We ran r2SCAN on MgAu₂SnS₄ (#121) and found that its cell volume V is 374.5 Å³, its number of atoms in the cell is 16 and its volume per atom is 23.41 Å³.